DFT results

At the r2SCAN+rVV10 level, InAl3N3Sb (space group P3m1) shows a cell volume (8 atoms) of 118.9 Å³.
At the DFT-HSE06 level, CuInSeS (space group P1, no. 1) shows a cell volume (16 atoms) of 370.9 Å³.
At the DFT-r2SCAN level, MnV₂Se₂S₂ (space group C2/m, no. 12) shows a cell volume of 259.6 Å³ and a number of formula units Z of 2.
According to r2SCAN+SOC, rock-salt HfN (space group Fm-3m) has a cell volume of 92.54 Å³ and a number of atoms in the cell of 8.
At the DFT-r2SCAN level, KRbU₂O₆ (space group Fm3̄m, no. 225) shows a cell volume (40 atoms) of 643.0 Å³.
At the rev-vdW-DF2 level, ordered Sc₂Se₁.₅Te₁.₅ (space group R3̄m, no. 166) shows a cell volume (hexagonal axes) of 798.6 Å³ and a number of atoms in the cell of 30.
According to r2SCAN-L, BaAgSO (space group Pmmm, no. 47) has a cell volume (4 atoms) of 88.39 Å³.
According to DFT-r2SCAN, Cs₄KF₅ (space group I4/m, no. 87) has a cell volume of 510.0 Å³, a number of formula units Z of 2 and a volume per atom of 25.50 Å³.